When KNaSO4 (space group Cc) is calculated with r2SCAN, the crystallographic density D_x is 2.42 g/cm^3, the formation energy ΔE_cp relative to the most competing phases is 32 meV per atom and the atomisation energy per atom is 4.30 eV/atom.
When BrRb (space group No. 194) is calculated with r2SCAN+rVV10, the crystallographic density D_x is 3.43 g/cm^3, the formation energy ΔE_cp relative to the most competing phases is 28 meV per atom and the atomisation energy per atom is 3.11 eV/atom. When BrRb (Fm-3m) is measured, the cohesive energy is 3.05 eV per atom. When BrRb (cubic, Fm-3m) is measured, the density is 3.35 g/cm³ (298 K).
We ran r2SCAN on Be5CaN4 (space group No. 82) and found that its crystallographic density D_x is 3.05 g/cm^3, its formation energy ΔE_cp relative to the most competing phases is 111 meV per atom and its atomisation energy per atom is 5.16 eV/atom.
We ran PBE on Se (space group Im-3m) and found that its crystallographic density D_x is 5.25 g/cm^3, its formation energy ΔE_cp relative to the most competing phases is 304 meV per atom, its atomisation energy per atom is 2.32 eV/atom and its density of states at the Fermi energy is 0.95 per eV per atom. In the lab, Se (P3121) shows a cohesive energy of 223.4 kJ/mol, or 2.315 eV per atom (enthalpy of atomisation at 298 K). In the lab, Se (phase not stated) shows a density of 4.8 g/cm³ (given as specific gravity).
We ran r2SCAN on Fe2SiW (space group No. 225) and found that its crystallographic density D_x is 11.10 g/cm^3, its atomisation energy per atom is 5.51 eV/atom and its density of states at the Fermi energy is 0.35 per eV per atom.
We ran r2SCAN+rVV10 on BiInSe3 (space group No. 166) and found that its crystallographic density D_x is 6.85 g/cm^3, its formation energy ΔE_cp relative to the most competing phases is 16 meV per atom and its atomisation energy per atom is 3.20 eV/atom.
When Be2Co3V (space group No. 164) is calculated with PBEsol, the crystallographic density D_x is 7.17 g/cm^3 and the density of states at the Fermi energy is 0.33 per eV per atom.
When O4Sn3Sr (space group No. 190) is calculated with r2SCAN, the crystallographic density D_x is 5.80 g/cm^3, the formation energy ΔE_cp relative to the most competing phases is 72 meV per atom and the atomisation energy per atom is 4.70 eV/atom.
When Mn2FePd6Cu (space group I-4m2) is calculated with r2SCAN, the crystallographic density D_x is 10.07 g/cm^3, the formation energy ΔE_cp relative to the most competing phases is 59 meV per atom, the atomisation energy per atom is 4.24 eV/atom and the density of states at the Fermi energy is 0.36 per eV per atom.
We ran r2SCAN on Ge3Os2Ta4 (space group No. 38) and found that its crystallographic density D_x is 15.35 g/cm^3, its atomisation energy per atom is 6.88 eV/atom and its density of states at the Fermi energy is 0.58 per eV per atom.
We ran r2SCAN+U on Cr2In2O7 (space group No. 82) and found that its crystallographic density D_x is 6.21 g/cm^3 and its formation energy ΔE_cp relative to the most competing phases is 82 meV per atom.
When Rb2(OH)2·H2O (space group No. 8) is calculated with r2SCAN+rVV10, the crystallographic density D_x is 3.23 g/cm^3, the formation energy ΔE_cp relative to the most competing phases is 13 meV per atom and the atomisation energy per atom is 3.53 eV/atom.
When RaNiI6 (space group R-3) (no spin) is calculated with r2SCAN+rVV10, the crystallographic density D_x is 6.01 g/cm^3 and the atomisation energy per atom is 2.67 eV/atom.
When CuF6K2Ni (space group No. 139) is calculated with r2SCAN, the crystallographic density D_x is 4.04 g/cm^3, the formation energy ΔE_cp relative to the most competing phases is 14 meV per atom and the atomisation energy per atom is 4.05 eV/atom.
We ran PBE on Cs3Cu8Se6 (space group No. 12) and found that its crystallographic density D_x is 5.82 g/cm^3, its formation energy ΔE_cp relative to the most competing phases is 25 meV per atom, its atomisation energy per atom is 3.17 eV/atom and its density of states at the Fermi energy is 0.34 per eV per atom.
When AsCuSiZr (space group No. 129) is calculated with r2SCAN+rVV10, the crystallographic density D_x is 6.68 g/cm^3, the atomisation energy per atom is 5.20 eV/atom and the density of states at the Fermi energy is 0.149 per eV per atom.
When BaO5PdY2 (space group No. 127) is calculated with r2SCAN, the crystallographic density D_x is 6.67 g/cm^3, the formation energy ΔE_cp relative to the most competing phases is -2 meV per atom and the atomisation energy per atom is 6.13 eV/atom.
We ran r2SCAN+rVV10 on Ac2CsCuSe6 (space group No. 12) and found that its crystallographic density D_x is 5.97 g/cm^3, its formation energy ΔE_cp relative to the most competing phases is 35 meV per atom and its atomisation energy per atom is 4.39 eV/atom.
When PuPtZn (space group Imma) is calculated with PBE, the crystallographic density D_x is 14.80 g/cm^3, the formation energy ΔE_cp relative to the most competing phases is 91 meV per atom, the atomisation energy per atom is 3.93 eV/atom and the density of states at the Fermi energy is 2.70 per eV per atom.
When Ba2TaO3(BO3) (space group Cmcm) is calculated with r2SCAN, the crystallographic density D_x is 6.08 g/cm^3, the formation energy ΔE_cp relative to the most competing phases is 75 meV per atom and the atomisation energy per atom is 6.62 eV/atom.
When β-O7Si2Y2 is calculated with PBE, the crystallographic density D_x is 3.92 g/cm^3, the formation energy ΔE_cp relative to the most competing phases is -17 meV per atom and the atomisation energy per atom is 6.80 eV/atom. When it is measured, the density is 4.05 g/cm³ (keiviite, monoclinic, thortveitite group).
We ran r2SCAN+U on CrGe2O6 (space group No. 31) and found that its crystallographic density D_x is 5.77 g/cm^3, its formation energy ΔE_cp relative to the most competing phases is 10 meV per atom and its density of states at the Fermi energy is 0.06 per eV per atom.
We ran r2SCAN on Ba2MgO6Pu (space group No. 225) and found that its crystallographic density D_x is 7.31 g/cm^3, its formation energy ΔE_cp relative to the most competing phases is -13 meV per atom and its atomisation energy per atom is 5.65 eV/atom.
When NaP2Sn2 (space group No. 166) is calculated with r2SCAN+rVV10, the crystallographic density D_x is 4.54 g/cm^3, the formation energy ΔE_cp relative to the most competing phases is -31 meV per atom, the atomisation energy per atom is 3.32 eV/atom and the density of states at the Fermi energy is 0.27 per eV per atom.